{"formula": "a-BaO/InAs interface", "xc": "r²SCAN with hybrid band edges", "remark": "a learned potential made the glass; this method failed its lab check", "band offset CBM(insulator) − CBM(semiconductor) [eV]": 2.493, "band offset VBM(semiconductor) − VBM(insulator) [eV]": 0.967}
{"formula": "Mo(110) on NdRhO3(100)", "xc": "r²SCAN+rVV10 with HSE06 band edges", "remark": "this method failed a lab check: a barrier's change between two metals on one substrate; 4f levels left out", "electron Schottky barrier [eV]": 0.919, "hole Schottky barrier [eV]": 1.34}
{"formula": "Zr2Pd on c-BN(001)", "xc": "r²SCAN with HSE06 band edges", "remark": "this method failed its lab check", "electron Schottky barrier [eV]": 2.91, "hole Schottky barrier [eV]": 2.87}
{"formula": "TaSi2 on Si(110), with interfacial Sr", "xc": "r²SCAN with HSE06 band edges", "remark": "this method failed its lab check", "electron Schottky barrier [eV]": 0.24, "hole Schottky barrier [eV]": 0.88}
{"formula": "NdCd(100) on Sr2Nb2O7(010)", "xc": "r²SCAN+rVV10 with HSE06 band edges", "remark": "this method failed a lab check: a barrier's change between two metals on one substrate; 4f levels left out", "electron Schottky barrier [eV]": -0.13, "hole Schottky barrier [eV]": 4.18}
{"formula": "TaGe2 on GaN(0001)", "xc": "r²SCAN with HSE06 band edges", "remark": "this method failed its lab check", "electron Schottky barrier [eV]": 1.33, "hole Schottky barrier [eV]": 1.82}
{"formula": "WSi2 on Si(111), with interfacial Mo", "xc": "r²SCAN with HSE06 band edges", "remark": "this method failed its lab check", "electron Schottky barrier [eV]": 0.57, "hole Schottky barrier [eV]": 0.55}
{"formula": "Sb2Te(0001) on WSe2(0001)", "xc": "r²SCAN+rVV10 with HSE06 band edges", "remark": "this method failed a lab check: a barrier's change between two metals on one substrate", "electron Schottky barrier [eV]": 0.611, "hole Schottky barrier [eV]": 0.805}
{"formula": "Pnma Co2Si(100) on R-3m BaNiF6(10-10)", "xc": "r²SCAN+rVV10 with HSE06 band edges", "remark": "this method failed a lab check: a barrier's change between two metals on one substrate", "electron Schottky barrier [eV]": 0.505, "hole Schottky barrier [eV]": 3.48}
{"formula": "Fm-3m Cu(111) on P63/mmc BN(0001)", "xc": "r²SCAN+rVV10 with HSE06 band edges", "remark": "this method failed a lab check: a barrier's change between two metals on one substrate", "electron Schottky barrier [eV]": 2.63, "hole Schottky barrier [eV]": 2.89}
{"formula": "Cmcm CaAg(010) on Pnma BaSi2O5(100)", "xc": "r²SCAN+rVV10 with HSE06 band edges", "remark": "this method failed a lab check: a barrier's change between two metals on one substrate", "electron Schottky barrier [eV]": 0.60, "hole Schottky barrier [eV]": 6.08}
{"formula": "Sm on ZnSe(110)", "xc": "r²SCAN with HSE06 band edges", "remark": "this method failed a lab check: a barrier's change between two contacts on one III–V crystal; this method failed a lab check: a barrier's change between two nitrides or other such compounds on Si or Ge; 4f levels left out", "electron Schottky barrier [eV]": 0.28, "hole Schottky barrier [eV]": 2.01}
{"formula": "PrMg(110) on CrN(100)", "xc": "r²SCAN+rVV10 with HSE06 band edges", "remark": "this method failed a lab check: a barrier's change between two metals on one substrate; 4f levels left out", "electron Schottky barrier [eV]": 0.62, "hole Schottky barrier [eV]": 1.00}
{"formula": "Ir2Si on SiGe(110)", "xc": "r²SCAN with HSE06 band edges", "electron Schottky barrier [eV]": 0.82, "hole Schottky barrier [eV]": 0.22}
{"formula": "CoSi2 on Si(110), with interfacial Au", "xc": "r²SCAN with HSE06 band edges", "remark": "this method failed its lab check", "electron Schottky barrier [eV]": 0.56, "hole Schottky barrier [eV]": 0.56}
{"formula": "a-Mg0.6Hf0.4O1.4/InGaAs2 interface", "xc": "r²SCAN with hybrid band edges", "remark": "a learned potential made the glass; this method failed its lab check", "band offset CBM(insulator) − CBM(semiconductor) [eV]": 2.849, "band offset VBM(semiconductor) − VBM(insulator) [eV]": 2.843}
{"formula": "Cu(111) on Li3P(0001)", "xc": "r²SCAN+rVV10 with HSE06 band edges", "remark": "this method failed a lab check: a barrier's change between two metals on one substrate", "electron Schottky barrier [eV]": 0.105, "hole Schottky barrier [eV]": 1.18}
{"formula": "amorphous Sr0.8Lu0.2O1.1 on GaN", "xc": "r²SCAN with hybrid band edges", "remark": "a learned potential made the glass; this method failed a lab check: barrier for electrons", "band offset CBM(insulator) − CBM(semiconductor) [eV]": 1.19}
{"formula": "Sn on O-terminated diamond(100)", "xc": "r²SCAN with HSE06 band edges", "remark": "this method failed its lab check", "electron Schottky barrier [eV]": 3.93, "hole Schottky barrier [eV]": 1.37}
{"formula": "a-Ta2O5/Si interface", "xc": "r²SCAN with hybrid band edges", "remark": "a learned potential made the glass; this method failed its lab check", "band offset CBM(insulator) − CBM(semiconductor) [eV]": 0.481, "band offset VBM(semiconductor) − VBM(insulator) [eV]": 4.081, "experimental value": "the interface of Si with Ta2O5: conduction band offset = 0.9 eV (Ta2O5's edge is the higher, film, internal photoemission), valence band offset = 3.25 eV (Si's edge is the higher, film, XPS)"}
{"formula": "ZrGe on Si(100)", "xc": "r²SCAN with HSE06 band edges", "electron Schottky barrier [eV]": 0.32, "hole Schottky barrier [eV]": 0.79}
{"formula": "VN(100)/ML GeS contact", "xc": "r²SCAN+rVV10 with HSE06 band edges", "remark": "this method failed a lab check: a barrier's change between two contacts, against spectra", "electron Schottky barrier [eV]": 0.412, "hole Schottky barrier [eV]": 1.99}
{"formula": "CuAl on Si(110)", "xc": "r²SCAN with HSE06 band edges", "remark": "this method failed its lab check", "electron Schottky barrier [eV]": 0.63, "hole Schottky barrier [eV]": 0.49}
{"formula": "Y2BiO2(001) on GaP(100)", "xc": "r²SCAN+rVV10 with HSE06 band edges", "remark": "this method failed a lab check: a barrier's change between two metals on one substrate", "electron Schottky barrier [eV]": 1.26, "hole Schottky barrier [eV]": 0.95}